DFT results

compound	symmetry	theory	r²SCAN adhesion energy per unit area on copper (001) [J m-2]	specific interfacial energy in contact with copper (001) using the r2SCAN functional [J m-2]	ratio of work of adhesion to work of cohesion for the interface with Cu(001) (DFT-r2SCAN)
GaNbTi2	No. 63	r2SCAN meta-GGA	2.69	1.32	0.77